Simulation summary

| Formula | Symmetry | Case | Method | Remark | Result | lab value |
|---|---|---|---|---|---|---|
| C<sub>14</sub>H<sub>10</sub>O<sub>4</sub>N<sub>2</sub> | #2 | - | r2SCAN+rVV10 | - | energy separation between the two highest valence bands 0.26 eV | - |
| LiVCl<sub>3</sub> | #12 | - | HSE06 | - | computed energy band gap 4.42 eV | - |
| DyInI<sub>3</sub>Cl | #14 | - | HSE06 | 4f levels left out | computed direct band gap 3.50 eV; computed SOC-corrected band gap 3.30 eV | - |
| Mg<sub>2</sub>RhTe | #63 | - | r²SCAN | - | elastic constant C<sub>44</sub> 34.7 GPa; elastic constant C<sub>55</sub> 31.1 GPa; elastic constant C<sub>66</sub> 42.5 GPa | - |
| Hf3Ta2Al2Si | Cmcm | (001) surface | r²SCAN | - | E<sub>vac</sub> − E<sub>F</sub> 3.68 eV | - |
| Rb2ZnGeSe4 | I-42m | - | HSE06 | without LO-TO splitting | ω<sub>max</sub>(Γ) 290 cm-1 | - |
| HfCoNiSi<sub>3</sub> | #160 | +0.5% (0001) biaxial strain | PBEsol | - | V/N 14.5 Å^3/atom | - |
| SmBi<sub>2</sub>O<sub>4</sub>I | #123 | p-type carriers | HSE06 | - | thermoelectric power (TEP) at 900 K with doping of 1e+18 per cubic centimetre 730 μV/K; thermoelectric power (TEP) at 900 K with doping of 1e+19 per cubic centimetre 532 μV/K; thermoelectric power (TEP) at 900 K with doping of 1e+20 per cubic centimetre 335 μV/K; thermoelectric power (TEP) at 900 K with doping of 1e+21 per cubic centimetre 156 μV/K | - |
| non-crystalline Hf<sub>0.1818</sub>Si<sub>0.1818</sub>N<sub>0.1818</sub>O<sub>0.4545</sub> | - | interstitial carbon atom (C<sub>i</sub>) | HSE06 | this method missed its lab check in oxides; a learned potential made the glass | standard deviation of the vertical -1 → -2 trap level above the valence band edge, taken over sites 0.56 eV; standard deviation of the vertical -2 → -1 trap level above the valence band edge, taken over sites 0.56 eV | - |
| Ti<sub>5</sub>CS<sub>4</sub> | #166 | - | r²SCAN | - | magnetization M 0.00 μB per atom | - |
| Ti<sub>2</sub>RuIr | #123 | 193Ir Mössbauer parameters | r²SCAN | - | δ<sub>IS</sub> (Ir, rel. to Ir metal) 1.40 mm/s | - |
| Ti<sub>4</sub>TaRu<sub>3</sub>Al<sub>2</sub> | #99 | - | PET-MAD-S 1.6 (machine-learned potential) | doubtful: it relaxed to a cell whose proportions differ from the given one's by over 8% | C<sub>44</sub> 75.76 GPa; VRH Poisson's ratio 0.320; polycrystalline longitudinal sound velocity 5.501 km/s; shear sound speed (polycrystalline) 2.828 km/s; elastic-constant Debye temperature T<sub>D</sub> 380.9 K | - |
| Y<sub>6</sub>Bi<sub>2</sub>TeSe<sub>3</sub> | #12 | - | r2SCAN+rVV10 | - | nearest-neighbour bond length d(Y–Se) 2.88 Å; nearest-neighbour bond length d(Y–Bi) 3.08 Å; nearest-neighbour bond length d(Y–Te) 3.11 Å | - |
| WO<sub>2</sub> | #136 | - | r2SCAN+U | - | formation enthalpy -1.99 eV/atom | WO2 (P21/c): formation enthalpy -570 kJ/mol (298 K) |
| scheelite-type SmVO<sub>4</sub> | - | - | r2SCAN shifted to the HSE06 gap | 4f levels left out | direct optical absorption onset E<sub>onset</sub> at 1 μm⁻¹ 4.64 eV; computed onset–gap separation (E<sub>onset</sub> − E<sub>gap</sub>) 0.14 eV; direct optical absorption onset E<sub>onset</sub> at 10 μm⁻¹ 4.86 eV; direct contribution to the absorption coefficient at 589 nm 0.00 per μm; ideal solar conversion efficiency of a 0.5 micron thick PV cell without phonon-assisted absorption 0.0 % | - |
| CaTa<sub>2</sub>O<sub>3</sub>(PO<sub>4</sub>)<sub>2</sub> | #15 | - | r2SCAN+SOC | - | spin-orbit-induced spin splitting in the valence band 0.00 meV; valence-band linear Rashba/Dresselhaus spin-splitting coefficient 0.00 eV Å; spin splitting of the conduction band 0.00 meV; conduction-band spin-splitting constant α 0.00 eV Å | - |
| RhPdCuAl | F-43m | at 6 GPa | r²SCAN | - | wavenumber of the lowest-lying optical phonon at the Brillouin zone centre (negative if imaginary) 191.5 cm-1 | - |
| Tl3AmSe3 | P21/m | - | r2SCAN+rVV10 | - | ω<sub>p</sub> 1.06 eV; RMS Fermi velocity 1.96 ×10⁵ m/s; resistivity–mean free path product (ρλ) 93.9 ×10⁻¹⁶ Ω m²; ω<sub>p</sub>,min 0.38 eV; ω<sub>p</sub>,max 1.74 eV; resistivity scaling figure of merit ρλ for the best axis 36.9 ×10⁻¹⁶ Ω m² | - |
| AgCuCdSnSe4 | I-4 | In on Cd's site, in the growth that favours it most | r2SCAN+rVV10 with HSE06 band edges | - | E<sub>f</sub>(q = +1, E<sub>F</sub> = E<sub>VBM</sub>) -0.22 eV; E<sub>f</sub>(q = 0, E<sub>F</sub> = E<sub>VBM</sub>) 0.38 eV | - |
| CHLiO<sub>2</sub> | #15 | - | r2SCAN+rVV10 | - | CBM effective mass 5.20 mₑ | - |
| KCdCl<sub>3</sub> | #62 | p-type carriers | r2SCAN+SOC | - | thermoelectric power (TEP) at 900 K with doping of 1e+18 per cubic centimetre 835 μV/K; thermoelectric power (TEP) at 900 K with doping of 1e+19 per cubic centimetre 636 μV/K; thermoelectric power (TEP) at 900 K with doping of 1e+20 per cubic centimetre 438 μV/K; thermoelectric power (TEP) at 900 K with doping of 1e+21 per cubic centimetre 240 μV/K | - |
| CuIn2S4 | Fd-3m | - | r²SCAN | - | V<sub>zz</sub>(Cu) 0.00 ×10²¹ V/m²; V<sub>zz</sub>(In) 0.35 ×10²¹ V/m²; EFG asymmetry parameter η at the In site 0.00; magnitude of the In quadrupole coupling constant 6.54 MHz; highest nuclear quadrupole resonance frequency of indium 1.09 MHz; V<sub>zz</sub>(S) 2.30 ×10²¹ V/m² | - |
| CaPS<sub>2</sub>Br | #12 | - | PBEsol+D3(BJ) | doubtful: it includes the strain energy of another functional's geometry | formation enthalpy -1.16 eV/atom | - |
| Ga<sub>3</sub>AlN<sub>3</sub>P | #160 | - | HSE06 | - | CBM effective mass 0.20 mₑ | - |